{"formula": "Hf4AsTe5", "sg": "C2/m, No. 12", "xc": "r2SCAN+rVV10", "optical dielectric constant (real part, 633 nm)": 2.7, "Im(ε) at 633 nm": 18}
{"formula": "Cs2NbCl6", "sg": "I4/mmm", "xc": "hybrid DFT (HSE06)", "calculated direct gap Eg^dir [eV]": 1.64}
{"formula": "Sr7Ca5", "sg": "Cmmm, No. 65", "xc": "DFT (r2SCAN)", "elastic stiffness constant C11 [GPa]": 19.6, "elastic stiffness constant C12 [GPa]": 14.4, "elastic stiffness constant C13 [GPa]": 11.8, "elastic stiffness constant C22 [GPa]": 15.1, "elastic stiffness constant C23 [GPa]": 11.2, "elastic stiffness constant C33 [GPa]": 20.8}
{"formula": "Ba2PdAuP2", "sg": "P-6m2", "xc": "r2SCAN+rVV10", "spectral position of the reflectivity minimum [nm]": 730, "reflectance at the dip [%]": 27}